DFT results

crystal  functional  remark  valence offset (film less substrate) [eV]  conduction offset (film less substrate) [eV]
I41/amd HfSiO4(101) on I-4 BAsO4(100)  r2SCAN+rVV10 with HSE06 band edges  -  4.31  4.85
film of cubic cadmium selenide (100) on chalcopyrite copper aluminum ditelluride (001), fit 2  r2SCAN+rVV10 with HSE06 band edges  not checked against measurements  -1.01  -1.73